compound, symmetry, system, method, remark, result
CrSnIrO6, P42nm, at 600 kelvin, r²SCAN+U, -, median mean free path (MFP) of heat-conducting phonons 53 nm; median group velocity v_g of the heat carriers 3.5 km s⁻¹; median lifetime of heat-carrying phonons 13 ps
SrCdBiF, P4/nmm, -1% [110] uniaxial strain, HSE06, -, cell parameter a 4.519 angstrom; c lattice constant 9.721 angstrom; density 7.163 g cm⁻³; average nearest-neighbour interatomic distance 2.776 angstrom; smallest first-neighbour distance of cadmium 2.985 angstrom; longest Cd bond length in the first coordination shell 3.218 angstrom
rock salt GdAs, -, -, r²SCAN+rVV10, -, log-log slope of magnetic moment versus volume 0.02; bulk modulus 80.1 GPa
non-crystalline (Al2O3)0.307(ZrO2)0.392(HfO2)0.196(SiO2)0.105, -, -, r²SCAN, a learned potential made the glass, static dielectric constant 14.1